Calculated properties

chalcopyrite silver gallium telluride
functional: r²SCAN+rVV10
direction-averaged coefficient of linear thermal expansion (CLTE) at 300 K: 7.4 10⁻⁶/K
average linear CTE (300–1000 K): 7.7 10⁻⁶/K
fully quasi-harmonic thermal expansion coefficient at 300 K: 7.8 10⁻⁶/K
mean Gruneisen coefficient γ(300 K): 0.81
rate of pressure rise with temperature at constant volume at 300 K: 1.1 MPa/K
ZPE-induced relative change in equilibrium volume: 0.32 % of volume
experiment: linear thermal expansion coefficient 4.2 10⁻⁶/K

cubic MnCu3 (space group Pm-3m)
functional: r²SCAN
direction-averaged coefficient of linear thermal expansion (CLTE) at 300 K: 15.8 10⁻⁶/K
average linear CTE (300–1000 K): 16.4 10⁻⁶/K
fully quasi-harmonic thermal expansion coefficient at 300 K: 17.4 10⁻⁶/K
mean Gruneisen coefficient γ(300 K): 1.97
rate of pressure rise with temperature at constant volume at 300 K: 6.3 MPa/K
ZPE-induced relative change in equilibrium volume: 0.59 % of volume